[r²SCAN] BiRhO3 (Cmcm): unit-cell volume (Z = 4) = 243.6 Å³
[MACE-MPA-0 (machine-learned potential)] Mo3WPt6Au6 (I4mm): cell volume (32 atoms) = 535.7 Å³
[GGA-PBEsol] Ge2BiSbTeSe4 (Cm): unit cell volume (18 atoms) = 485.9 Å³
[r2SCAN0] δ-aluminum oxide hydroxide (Pmn21): unit cell volume = 55.44 Å³, number of atoms in the cell = 8
[r²SCAN] Th3RhIr2P3 (P-3m1): cell volume V (18 atoms) = 357.7 Å³, volume per atom = 19.87 Å³
[GFN1-xTB (tight binding)] Ga2Al3P2As3 (Cm): conventional cell volume = 442.7 Å³, number of atoms in the cell = 20, volume per atom = 22.13 Å³
[PET-OMat-S (machine-learned potential)] Zr2Ru3Sn (P-3m1): unit cell volume (Z = 1) = 102.8 Å³
[PBE+D3] MgHgZn3Se5 (R3m) (remark: doubtful: the cell isn't fully relaxed): cell volume V (hexagonal axes) = 745.4 Å³, number of formula units Z = 3
[GGA-PBEsol] RbTlF2 (Amm2): cell volume (8 atoms) = 181.2 Å³
[r²SCAN] Al6PN5 (P31m): cell volume = 140.3 Å³, number of atoms in the cell = 12
[r²SCAN] SnSi2 (C2/m): volume of the conventional unit cell (Z = 4) = 293.1 Å³, volume per atom = 24.42 Å³
[r²SCAN] LaCu4Al6 (P-6m2): unit cell volume (Z = 1) = 174.0 Å³
[r²SCAN] Y3Ni4Pb4 (Immm): volume of the unit cell (22 atoms) = 454.8 Å³
[r²SCAN] Ge2AsO6 (P42/mnm): cell volume V (Z = 2) = 177.1 Å³, volume per atom = 9.840 Å³
[rVV10] Ti3Te5Se (R3): unit cell volume (hexagonal axes, 27 atoms) = 733.7 Å³, volume per atom = 27.17 Å³
[GGA-PBEsol] IrRu2 (I4/mmm): cell volume = 81.49 Å³, number of formula units Z = 2
[GGA-PBEsol] NaMgSbCl6 (P312): unit cell volume (9 atoms) = 230.7 Å³, volume per atom = 25.63 Å³
[PET-OMat-S (machine-learned potential)] ScTi4Mg5 (P4/mmm): volume of the conventional unit cell (Z = 1) = 200.0 Å³
[r2SCAN+rVV10] LaCuNiGe2 (P4/nmm): volume of the unit cell (Z = 2) = 173.2 Å³
[HSE06] Cu2AlBS4 (Fmm2): conventional cell volume (32 atoms) = 521.6 Å³
[GGA-PBE] ScMg2Se3F (P-6m2): cell volume V (7 atoms) = 131.1 Å³
[r²SCAN] Cs2Li2SnO4 (C2/m): unit-cell volume = 271.4 Å³, number of formula units Z = 2
[r²SCAN] CsClF (I4/mmm): volume of the unit cell = 344.9 Å³, number of atoms in the cell = 12
[GGA-PBE] GaBAs2 (R3m): volume of the unit cell (hexagonal axes) = 224.0 Å³, number of atoms in the cell = 12